Formula; Space group; Theory; Volume of the unit cell [Å³]; Number of formula units Z
HgZn2STeSe; Cm; MACE-MPA-0 (machine-learned potential); 637.3; 4